Computed values

| compound | space group | functional | remark | result | measured |
|---|---|---|---|---|---|
| K4Hf5O12 | P-3m1, #164 | HSE | - | theoretical least direct gap 4.73 eV | - |
| calcium monoselenide | R-3m, #166 | HSE | - | theoretical least direct gap 3.87 eV; theoretical band gap with spin-orbit coupling 2.97 eV | CaSe (NaCl structure, Fm-3m): band gap 3.85 eV (2 K, indirect, X-Gamma); CaSe (phase not stated): smallest direct gap 4.9 eV (2 K, at X) |
| CsAuPuSe3 | Cmcm | r2SCAN+rVV10 | - | theoretical least direct gap 0.43 eV | - |
| Ba2NdBiO6 | C2/m | HSE | 4f levels left out | theoretical least direct gap 3.61 eV; theoretical band gap with spin-orbit coupling 3.50 eV | - |
| CaPbZrTiO6 | P21, #4 | r2SCANh | - | theoretical least direct gap 3.97 eV; density 6.24 g/cm³ | - |
| KNp2S4 | P2/m, #10 | HSE | - | theoretical least direct gap 1.04 eV | - |
| FrLiNd2O4 | Cmcm, #63 | HSE | 4f levels left out | theoretical least direct gap 4.55 eV; theoretical band gap with spin-orbit coupling 4.48 eV; theoretical least direct gap with spin-orbit coupling 4.54 eV | - |
| KCuI2Br6 | P-1, #2 | HSE | - | theoretical least direct gap 0.70 eV; theoretical band gap with spin-orbit coupling 0.39 eV; theoretical least direct gap with spin-orbit coupling 0.61 eV | - |
| Cu2Mg(PO4)2 | C2, #5 | HSE | - | theoretical least direct gap 3.78 eV | - |
| BaSrZnP2 | Cmc21 | HSE | - | theoretical least direct gap 1.17 eV; theoretical band gap with spin-orbit coupling 0.61 eV | - |
| ordered Sn0.25Ge0.25Si0.5 | I-42d, #122 | HSE | - | theoretical least direct gap 1.19 eV | - |
| Li2SnGeBr6 | R3, #146 | HSE | - | theoretical least direct gap 3.75 eV; theoretical band gap with spin-orbit coupling 3.55 eV; theoretical least direct gap with spin-orbit coupling 3.59 eV | - |